First-principles data

Au(001) on a NaTaO₃(120) substrate was studied in r²SCAN+rVV10 (remark: this method failed a lab check: a work of adhesion's change between two substrates), where its separation work equals 0.50 J/m^2, its W_adh (upper limit 2 × metal surface energy) equals 0.50 J/m^2 and its wetting angle θ equals 130 deg.